With r²SCAN with HSE06 band edges, we obtain for Li substituting for Sr in rock-salt strontia (remark: further charges may be stable) a unpaired electrons (charge 0) of 1 and a unpaired electrons (charge -1) of 0.00. With r²SCAN with HSE06 band edges, we obtain for Sn on Ga's site in GaF3 in R-3c a unpaired electrons (charge +1) of 0.00, a unpaired electrons (charge 0) of 1 and a unpaired electrons (charge -1) of 0.00. Calculations on an interstitial Fe atom in 2H-aluminium nitride with r²SCAN with HSE06 band edges yield a unpaired electrons (charge +3) of 1, a unpaired electrons (charge +2) of 0.00, a unpaired electrons (charge +1) of 3, a unpaired electrons (charge 0) of 2 and a unpaired electrons (charge -1) of 1. Calculations on F substituting for O in orthorhombic Ba₄Ti₃O₁₀ in Fmm2 (Wyckoff 8c, x = 0, y = 0.2, z = 0.52) with r²SCAN with HSE06 band edges yield a unpaired electrons (charge +1) of 0.00 and a unpaired electrons (charge 0) of 1.